First-principles data

DFT-r2SCAN run on antiperovskite Ca3BiN (Pm-3m, No. 221) finished: formation enthalpy = -1.2 eV/atom
r2SCAN+rVV10 run on MgBe4Se5 (P2_1, No. 4) finished: formation enthalpy = -1.0 eV/atom
DFT-PBEsol run on Co3Pd2 (P-3m1, No. 164) finished: formation enthalpy = 0.1 eV/atom
DFT-HSE06 run on InGaN2 (I-42d) finished: formation enthalpy = -0.2 eV/atom
optB86b-vdW run on PtSe2I6 (P-1, No. 2) finished: formation enthalpy = -0.4 eV/atom
DFT-r2SCAN run on B2AsSb (Aem2, No. 39) finished: formation enthalpy = 0.1 eV/atom
RPA@r2SCAN run on α-Ta2C finished: formation enthalpy = -0.7 eV/atom; vs measured: formation enthalpy -210 kJ/mol (298.15 K)
DFT-r2SCAN run on Y6Ir2Ga (Immm, No. 71) finished: formation enthalpy = -0.7 eV/atom
r2SCAN+rVV10 run on Cs2BaSn2Se4 (C2/m, No. 12) finished: formation enthalpy = -1.3 eV/atom
r2SCAN+rVV10 run on Am3SbTe2 (Immm, No. 71) finished: formation enthalpy = -1.5 eV/atom
DFT-r2SCAN run on CsCuZrSe2S (Cmcm) finished: formation enthalpy = -1.4 eV/atom
DFT-HSE06 run on Li3UN3 (P-31m) finished: formation enthalpy = -1.0 eV/atom